DFT results

With DFT (r2SCAN), we obtain for Mn2FeNi [I-4m2, #119] a mean ε2 over 800–2500 nm (interband only, no Drude term) of 29.
Calculations on SrCaAu2 [P4/mmm, #123] with DFT (r2SCAN) yield a mean ε2 over 800–2500 nm (interband only, no Drude term) of 6.7.
Calculations on La4ScTe5 [I4/mmm] with r2SCAN+rVV10 yield a mean ε2 over 800–2500 nm (interband only, no Drude term) of 12.
Calculations on Ag7Zn5 [C2/m, #12] with DFT (r2SCAN) yield a mean ε2 over 800–2500 nm (interband only, no Drude term) of 41.
With DFT (r2SCAN), we obtain for YHf2P3 [P-3m1] a mean ε2 over 800–2500 nm (interband only, no Drude term) of 23.
Calculations on AgAu4Al [Cmmm, #65] with DFT (r2SCAN) yield a mean ε2 over 800–2500 nm (interband only, no Drude term) of 36.
Calculations on HfTi2Si2 [P4/mbm, #127] with DFT (r2SCAN) yield a mean ε2 over 800–2500 nm (interband only, no Drude term) of 27.
Calculations on Ag8As [I4/mmm, #139] with DFT (r2SCAN) yield a mean ε2 over 800–2500 nm (interband only, no Drude term) of 55.
With DFT (r2SCAN), we obtain for BaSrPdSi3 [Fmmm] a mean ε2 over 800–2500 nm (interband only, no Drude term) of 19.
Calculations on Ta5Ga2As [Fmmm, #69] with DFT (r2SCAN) yield a mean ε2 over 800–2500 nm (interband only, no Drude term) of 37.
With DFT (r2SCAN), we obtain for ScMgZrAl [F-43m, #216] a mean ε2 over 800–2500 nm (interband only, no Drude term) of 34.
With DFT (r2SCAN), we obtain for BaSr2Pd9 [R-3m, #166] a mean ε2 over 800–2500 nm (interband only, no Drude term) of 31.
With DFT (r2SCAN), we obtain for Ni2BeSi2 [P-3m1, #164] a mean ε2 over 800–2500 nm (interband only, no Drude term) of 14.
Calculations on Ba2Pd6AuBi [R-3, #148] with DFT (r2SCAN) yield a mean ε2 over 800–2500 nm (interband only, no Drude term) of 35.
With DFT (r2SCAN), we obtain for Sc2Pt4GaAl [P-3m1, #164] a mean ε2 over 800–2500 nm (interband only, no Drude term) of 34.
With DFT (r2SCAN), we obtain for SrZn2Si2 [I4/mmm, #139] a mean ε2 over 800–2500 nm (interband only, no Drude term) of 8.2.
With r2SCAN+rVV10, we obtain for Pt2IrTe6 [P-31m, #162] a mean ε2 over 800–2500 nm (interband only, no Drude term) of 29.
Calculations on TiPd3Pt4 [I4/mmm, #139] with DFT (r2SCAN) yield a mean ε2 over 800–2500 nm (interband only, no Drude term) of 69.
With DFT (r2SCAN), we obtain for DyRhSn [P-62m] a mean ε2 over 800–2500 nm (interband only, no Drude term) of 20.
With DFT (r2SCAN), we obtain for PtGa2Al6 [Immm, #71] a mean ε2 over 800–2500 nm (interband only, no Drude term) of 21.
Calculations on SrAgSn [Imm2, #44] with DFT (r2SCAN) yield a mean ε2 over 800–2500 nm (interband only, no Drude term) of 8.2.
With DFT (r2SCAN), we obtain for MnNi2Pd [P4/mmm, #123] a mean ε2 over 800–2500 nm (interband only, no Drude term) of 27.
With DFT (r2SCAN), we obtain for Zn2GaSn [I-42d, #122] a mean ε2 over 800–2500 nm (interband only, no Drude term) of 32.
Calculations on W5Cr [Cmmm, #65] with DFT (r2SCAN) yield a mean ε2 over 800–2500 nm (interband only, no Drude term) of 44.